Task: estimate the HSE06 result for BaBi2O6 (barium bismuth oxide) [P-31m].
Answer: unit-cell volume 156.1 Å³ and number of formula units Z 1

Q: What does MACE-MPA-0 (machine-learned potential) give for HfZr2GeO8 [P2/m]?
A: The volume of the conventional unit cell is 147.4 Å³, the number of atoms in the cell is 12 and the volume per atom is 12.29 Å³.

Q: What does PBE+U give for Cr2Te2O9 [Fdd2]?
A: The cell volume is 1421 Å³ and the number of formula units Z is 8.

Task: estimate the r2SCAN result for Zr6SnSi2 (zirconium tin silicide) [Pnma].
Answer: unit-cell volume 754.9 Å³, number of atoms in the cell 36 and volume per atom 20.97 Å³

Q: What does r2SCAN give for ThTlTe2Br [P21/m]?
A: The volume of the conventional unit cell is 403.9 Å³ and the number of formula units Z is 2.

Task: estimate the r2SCAN result for Zr3P [P42/n].
Answer: cell volume V (Z = 8) 631.4 Å³

Q: What does r2SCANh give for Mg14FeSnSi8O32 [P-1]?
A: The conventional cell volume is 592.5 Å³, the number of atoms in the cell is 56 and the volume per atom is 10.58 Å³.

Q: What does r2SCAN give for ZrTa2C2 (zirconium tantalum carbide) [R-3m]?
A: The cell volume (hexagonal axes) is 403.8 Å³ and the number of formula units Z is 6.

Q: What does MACE-MPA-0 (machine-learned potential) give for Ba2FeF6 [I4/mmm] (remark: doubtful: it relaxed to a cell whose proportions differ from the given one's by over 8%)?
A: The unit cell volume (18 atoms) is 298.0 Å³.

Q: What does r2SCAN give for the Sr-Pd-Pt compound Sr2Pd5Pt5 [Pmmm]?
A: The cell volume is 222.2 Å³ and the number of atoms in the cell is 12.

Q: What does RPBE give for SrCd [Pm-3m]?
A: The conventional cell volume is 66.20 Å³ and the number of atoms in the cell is 2.

Q: What does optB88-vdW give for RbTlIn2I4 (rubidium thallium indium iodide) [P2/m]?
A: The unit cell volume (Z = 1) is 360.3 Å³ and the volume per atom is 45.04 Å³.